Simulation summary

With r2SCAN, we obtain for Ca1 O6 Sr2 Te1 (space group Fm-3m, cubic) a main component V<sub>zz</sub> of the EFG tensor at Sr of 0.00 ×10²¹ V/m², a main component V<sub>zz</sub> of the EFG tensor at Ca of 0.00 ×10²¹ V/m², a main component V<sub>zz</sub> of the EFG tensor at Te of 0.00 ×10²¹ V/m², a main component V<sub>zz</sub> of the EFG tensor at O of 8.42 ×10²¹ V/m², an O quadrupolar asymmetry parameter η<sub>Q</sub> of 0.00 and an O quadrupolar coupling magnitude of 5.21 MHz.
With r2SCAN, we obtain for PuAu2Si2 (space group I4/mmm) an ε′(633 nm) of 1.5 and an imaginary part of the dielectric constant at a wavelength of 633 nm of 17.
Calculations on Al1 C1 Fe3 (space group R-3m, rhombohedral) with r²SCAN + SOC yield an orbital contribution to the Fe magnetic moment with spins oriented along the a axis of 0.050 Bohr magnetons.
Calculations on Gd3 Pt1 (space group Pnma, orthorhombic) with r2SCAN yield a heat of formation of -0.69 eV per atom.
With r²SCAN+rVV10, we obtain for the PtSSe/MoS<sub>2</sub> vdW heterojunction an interface binding energy of 16.05 meV/Å^2, an interlayer distance of 3.512 angstrom and an interface dipole potential step of -0.034 eV.
With rVV10, we obtain for Kr (space group Fm-3m) (at 3 GPa) a mean atomic volume of 33.1 Å3/atom.
Calculations on Ca1 F5 Sr1 (space group P4/mmm, tetragonal) with HSE06 yield a maximum magnitude of the atomic-sphere moment μ(F) of 0.75 Bohr magnetons.
Calculations on the (101) surface plane of C<sub>6</sub>H<sub>15</sub>NO<sub>8</sub> (space group P2<sub>1</sub>, monoclinic) (terminated by H over 2 H (out of C<sub>2</sub>H<sub>3</sub>O<sub>5</sub>), CH, CH (out of CH<sub>2</sub>), N, H (out of 3 H), HO, H, O, 2 H (out of 3 H), 2 H, H (out of CH<sub>2</sub>), O, C<sub>2</sub>HO<sub>5</sub> (out of C<sub>2</sub>H<sub>3</sub>O<sub>5</sub>) and C<sub>4</sub>H<sub>2</sub>, from the bulk band edges) with HSE06 yield a valence band maximum below the vacuum level of 5.98 eV.
Calculations on the (010) surface plane of Ca2 Hf1 O4 (space group Pbam, orthorhombic) with r2SCAN yield a surface formation energy of 1.33 J/m^2.
With r2SCAN, we obtain for Au5 Ca4 Sr1 (space group P4/mmm, tetragonal) a heat of formation of -0.80 eV per atom.
With HSEsol, we obtain for ZnNiF6 (space group R-3) a net spin moment of 0.00 μ_B/atom.
Calculations on Al1 K1 Se2 (space group I-42d, tetragonal) (P = 6 GPa) with HSE06 yield a theoretical smallest valence-to-conduction band gap at the same k-point of 3.823 eV.
Calculations on F3 Fe1 K1 (space group Cmmm, orthorhombic) with r²SCAN+U shifted to the HSE06 gap yield a refractive index along the a axis at 589 nm of 1.52, a b-axis refractive index at 589 nm of 1.51 and a n (E ∥ c, λ = 589 nm) of 1.51.
With r2SCAN, we obtain for Ga3 La5 Ni2 (space group Cmcm, orthorhombic) a resistivity × MFP, worst axis of 33.9 ×10⁻¹⁶ Ω m².
With r2SCAN, we obtain for the (10-12) surface plane of Cr1 Ga2 N2 V3 (space group P3m1, trigonal) a surface formation energy of 1.79 J/m^2.
Calculations on Ag1 Br6 K2 Tl3 (space group C2/m, monoclinic) with r²SCAN+rVV10 yield a minimum Ag–Br interatomic distance of 2.87 angstrom, a minimum K–Br interatomic distance of 3.21 angstrom and a minimum Tl–Br interatomic distance of 3.23 angstrom.
With PBEsol, we obtain for Ba1 I1 O6 Rh1 (space group P312, trigonal) (P = 15 GPa) (remark: doubtful: two programs disagree under PBEsol) a harmonic mean of the directional hole effective masses of 2.196 m_0.
Calculations on Ag7 V5 (space group C2/m, monoclinic) with PET-OMat-S (machine-learned potential) yield a mean atomic volume of 16.3 Å3/atom.
Calculations on SrGaTaO5 (space group C2/c) with r2SCAN (remark: without LO-TO splitting) yield a top zone-centre optical mode of 913 cm-1.
Calculations on Al1 Fe1 Na2 O4 (space group P2/m, monoclinic) with r²SCAN+U yield an effective mass of holes in the b direction of 0.71 m_0.
With HSE06 + SOC, we obtain for Ga4 Hg1 P4 Se1 (space group R3m, rhombohedral) a S<sub>a</sub> (undoped, 900 K) of -530 μV K⁻¹ and an intrinsic c-axis thermopower at 900 K of -1053 μV K⁻¹.
Calculations on Co1 Ge4 Mn4 Ni3 (space group Pm, monoclinic) with r2SCAN yield a minimum Co–Ge interatomic distance of 2.33 angstrom, a minimum Ni–Ge interatomic distance of 2.33 angstrom and a minimum Mn–Ge interatomic distance of 2.56 angstrom.
Calculations on Ge1 Se2 Sn1 (space group C2/m, monoclinic) (uniaxially strained by -2% along [0001]) with TM yield a mean atomic volume of 23.8 Å3/atom.
With HSE06, we obtain for K3HPo (space group Pm-3m) a theoretical smallest direct gap of 3.37 eV, a theoretical band gap with SOC of 2.72 eV and a theoretical E<sub>g</sub>^dir (with SOC) of 2.72 eV.